Compound; Symmetry; Functional; Highest vibration at Γ, without the longitudinal shift, in HSE06 [cm⁻¹]; Strength of the strongest infrared line in HSE06 [km/mol per formula unit]; Strength per volume of all the infrared lines in HSE06 [km/mol per Å³]; Share of the strongest infrared line in the strength of all, in HSE06 [%]
Mn₃Sr₂O₈; C2/m, no. 12; DFT-HSE06; 687; 1601; 75.74; 13